Calculated properties

AgTlSiSe4 (I-4) was studied in WC (remark: doubtful: the gap is so narrow that the bands may be inverted), where its m_h* (harmonic average over directions) equals 0.160 m₀. Within DFT-r2SCAN, LaSi₂NbO₈ (I-4m2, No. 119) (remark: doubtful) is found to have a m_h* (harmonic average over directions) of 1.290 m₀. Within mBJ, Mg₂AsBiO₆ (R3, No. 146) (cell parameters taken from Mg₂ScBiO₆) is found to have a m_h* (harmonic average over directions) of 2.894 m₀. Within r2SCAN+D3(BJ), a freestanding sheet of Hf₂Ti₂SnS₁₀ (C2/m, No. 12) (2 monolayers) is found to have a m_h* (harmonic average over directions) of 0.335 m₀. InCdCrBr₆ (P312, No. 149) was studied in DFT (LDA) (remark: doubtful), where its m_h* (harmonic average over directions) equals 1.413 m₀. ordered Mg₀.₅Zn₀.₅PbSe₂ (I-4, No. 82) was studied in DFT-PBEsol, where its m_h* (harmonic average over directions) equals 0.676 m₀. ordered SrSe₀.₂₅Te₀.₅S₀.₂₅ (Cmmm, No. 65) was studied in DFT-PBEsol, where its m_h* (harmonic average over directions) equals 0.360 m₀, its polycrystalline shear modulus in the Voigt-Reuss-Hill approximation equals 25.61 GPa, its aggregate Young's modulus Y (VRH) equals 63.53 GPa, its highest Gamma-point phonon wavenumber of the calculated cell equals 175.4 cm-1, its ΔE_mix vs. Cmmm Sr₄SeTe₃ and Cmmm Sr₄SeS₃ equals 56.06 meV atom⁻¹ and its Poisson's ratio from the Hill-averaged bulk and shear moduli equals 0.240. Within DFT-HSE06, Fr3KBr4 (Cmmm) (remark: doubtful) is found to have a m_h* (harmonic average over directions) of 1.400 m₀.